DFT results

crystal  space group  case  method  remark  result
Ba3Ta2O7  I4/mmm, tetragonal  -  r2SCAN  -  formation energy from the elements -3.09 eV/atom
m-hafnium oxide  -  C_O–C_O complex  HSE06  C_O–C_O(+8) may not be converged; the host may rearrange around C_O–C_O(+8); a level of C_O–C_O may be missing  metastable transition level ε(8+/7+) measured from the VBM 0.67 eV; metastable transition level ε(8+/7+) measured down from the CBM 5.02 eV
Y3PdAl3  C2/m, monoclinic  -  r2SCAN  -  avg. Bader charge (Y) 1.54 e; avg. Bader charge (Pd) -2.46 e; avg. Bader charge (Al) -0.72 e
TaNiPt  C2/m, monoclinic  +2% biaxial strain in the (001) plane  r2SCAN  -  V/N 15.1 Å³ per atom